Calculated properties

With r²SCAN, we obtain for SrZnGaSi5As2 (space group P3m1) a r2SCAN BTE mean free path Λ_50 at 50% thermal conductivity accumulation at 300 K of 24.2 nm and a r2SCAN BTE 4ph share of heat-carrying phonon scattering at T = 300 K of 13.5 %.
Calculations on Cs4B6Sb11 (space group R3) with r²SCAN yield a r2SCAN BTE mean free path Λ_50 at 50% thermal conductivity accumulation at 300 K of 22.5 nm and a r2SCAN BTE 4ph share of heat-carrying phonon scattering at T = 300 K of 12.0 %.